Computed values

PBEsol predicts that Si: silicon with 3 B added and 2 Si removed, in charge state −1, structure 1fcb0b has a relative energy (starting structure = 0) of -1.05 eV.
DFT (r2SCAN) gives Al$_{2}$Pd$_{5}$Pr (I4/mmm) an atomic volume of 16 Å^3/atom.
DFT (r2SCAN) predicts that CdF$_{3}$Na (Pnma) (remark: without LO-TO splitting) has a highest Γ-point phonon frequency of 457 cm-1.
MACE-MPA-0 (machine-learned potential) predicts that Mo$_{3}$N$_{4}$W (P-6m2) has a lowest optical phonon frequency at Γ (imaginary shown as negative) of 102.9 cm-1.